Simulation summary

H4 Rb2 Zn1 (space group Pnma), hole transport by r2SCAN+SOC → Seebeck coefficient at 900 K (doping 1e+18 per cm³) 786 μV/K, Seebeck coefficient at 900 K (doping 1e+19 per cm³) 587 μV/K, Seebeck coefficient at 900 K (doping 1e+20 per cm³) 389 μV/K, Seebeck coefficient at 900 K (doping 1e+21 per cm³) 193 μV/K
Ge2 La3 O14 Sb1 Zn3 (space group P321), electrons as charge carriers by r2SCAN+SOC → Seebeck coefficient at 900 K (doping 1e+18 per cm³) -539 μV/K, Seebeck coefficient at 900 K (doping 1e+19 per cm³) -343 μV/K, Seebeck coefficient at 900 K (doping 1e+20 per cm³) -160 μV/K
Ba1 O8 Pt1 S2 (space group C2/m), hole transport by r2SCAN+SOC (remark: The holes are so heavy that they may hop rather than move in bands, which the calculation assumes) → Seebeck coefficient at 900 K (doping 1e+18 per cm³) 802 μV/K, Seebeck coefficient at 900 K (doping 1e+19 per cm³) 603 μV/K, Seebeck coefficient at 900 K (doping 1e+20 per cm³) 405 μV/K, Seebeck coefficient at 900 K (doping 1e+21 per cm³) 203 μV/K
B1 Mg1 Na1 O3 (space group C2/c), hole transport by HSE06+SOC → Seebeck coefficient at 900 K (doping 1e+18 per cm³) 774 μV/K, Seebeck coefficient at 900 K (doping 1e+19 per cm³) 576 μV/K, Seebeck coefficient at 900 K (doping 1e+20 per cm³) 378 μV/K, Seebeck coefficient at 900 K (doping 1e+21 per cm³) 188 μV/K